DFT results

Formula, Space group, Functional, Result
aluminum, -, r2SCAN, unit-cell volume 63.47 Å³; number of atoms in the cell 4; volume per atom 15.87 Å³
InCuPtNi, Pmmm, r2SCAN, volume of the conventional unit cell (Z = 1) 56.84 Å³
Gd2W2MoO12, P212121, HSE06, unit cell volume (68 atoms) 1578 Å³; volume per atom 23.21 Å³
AgScTe2, P-421m, LDA, cell volume V 197.4 Å³; number of atoms in the cell 8
CuCo, Pm-3m, MS-B86bl, cell volume V (2 atoms) 22.22 Å³
Mn2FeCoHfZrSi4, P2, PBEsol, unit cell volume (10 atoms) 135.7 Å³
Cr3Fe3O8, Pmma, r2SCAN+U, unit cell volume (Z = 2) 298.5 Å³
Ti2S, P63/mmc, LDA, cell volume (6 atoms) 90.67 Å³
rock-salt rubidium fluoride, -, PBE, volume of the unit cell 192.7 Å³; number of formula units Z 4
Ce2SrSe4, I-42d, r2SCAN, unit cell volume (28 atoms) 755.2 Å³; volume per atom 26.97 Å³
LuSF, Cmcm, PBEsol, unit cell volume 187.6 Å³; number of formula units Z 4; volume per atom 15.63 Å³
rock-salt tantalum nitride, -, r2SCAN+rVV10, conventional cell volume (8 atoms) 84.48 Å³; volume per atom 10.56 Å³
GeBi2S4, R-3m, LDA, "unit cell volume (hexagonal axes, Z = 3) 478.6 Å³; volume per atom 22.79 Å³"
AlInSb2, P-4m2, PBE+D4, unit-cell volume 127.3 Å³; number of atoms in the cell 4; volume per atom 31.83 Å³
NiFeTaTi, F-43m, LDA, cell volume V (16 atoms) 208.3 Å³
C14 Laves phase Fe2Nb, P63/mmc, r2SCAN+rVV10, unit cell volume (Z = 4) 163.0 Å³; volume per atom 13.58 Å³